At the hybrid DFT (HSE06) level, ordered Na0.5Li0.5LaTi2O6 in P1 shows a computed VBM–CBM gap of 3.85 eV.
According to dielectric-dependent PBE0, the amorphous Ho0.6Hf0.4O1.7–GaN interface (remark: a learned potential made the glass; 4f levels left out) has a computed insulator band gap of 6.016 eV.
According to r2SCAN+rVV10, NbAs (001) with a Ni (100) overlayer has a minimum interfacial distance of 2.60 Å.
At the HISS level, PbGeSi4 in Cm shows a computed VBM–CBM gap of 0.69 eV.
At the r2SCAN+rVV10 level, Cs2Mn3Se4 in Ibam (at 300 K) shows a phonon thermal conductivity in the a direction inside one 100 nm grain of 1.4 W m-1 K-1, a lattice thermal conductivity along the b axis within a single 100 nm grain of 1.2 W m-1 K-1 and a κL along c in a single 100 nm grain of 0.97 W m-1 K-1.
At the DFT (r2SCAN) level, Sc3MgIn2 in C2/m shows a heat of formation of -0.42 eV atom⁻¹.
At the r2SCAN shifted to the HSE06 gap level, BaB4O6F2 in Cc shows a direct optical absorption onset E_onset at 1 μm⁻¹ of 7.77 eV, a computed optical absorption onset relative to Eg of 0.80 eV, a direct optical absorption onset E_onset at 10 μm⁻¹ of 9.12 eV, an α_dir(589 nm) of 0.00 per μm and a theoretical maximum power conversion efficiency of a 0.5 μm thick solar cell from direct absorption of 0.0 %.
At the r2SCAN+rVV10 level, Zn2P2S6 in C2/m (at T = 300 K) shows a κL,a of 1.7 W m-1 K-1, a phonon thermal conductivity along b of 1.6 W m-1 K-1 and a lattice part of the thermal conductivity along c of 1.4 W m-1 K-1.
At the r2SCAN+rVV10 level, RbFe2Te3 in Cmcm shows a me* of 2.40 m_0.
At the r2SCAN+rVV10 level, La2GaSe in Cmcm shows an ε″ (interband, 0.5 eV) of 44, an ε″ (interband, 0.75 eV) of 34, an ε″ (interband, 1 eV) of 24, an ε″ (interband, 1.25 eV) of 16, an ε″ (interband, 1.5 eV) of 11 and an ε″ (interband, 2 eV) of 11.
According to r2SCAN+rVV10, CaIn2P2 (10-10) with a Ge (110) overlayer, fit 2 has an ideal work of separation of 0.977 J m⁻², a minimum interfacial distance of 2.34 Å and a dipole potential step across the interface of 1.41 eV.
According to hybrid DFT (HSE06), Mo on As's site in Zn2As2O7 in C2/c (site 8f at 0.07 0.48 0.87) (remark: further charges may be stable) has a (-1/+1) level relative to the valence band maximum of 3.42 eV and a (-1/+1) level's depth below the conduction band minimum of 0.77 eV.